Simulation summary

With r2SCAN, we obtain for tetragonal Ba₃Np₂N₆ (space group I4/mmm) a cell volume V of 411.2 Å³ and a number of atoms in the cell of 22.
With r2SCAN, we obtain for rhombohedral NaIO₃ (space group R3c) a unit cell volume (hexagonal axes, Z = 6) of 467.7 Å³ and a volume per atom of 15.59 Å³.
With r2SCAN, we obtain for CsAgI2 (space group Cmc21) a conventional cell volume (16 atoms) of 676.0 Å³.
With PBEsol, we obtain for zinc-blende BSb a unit-cell volume (Z = 4) of 143.4 Å³.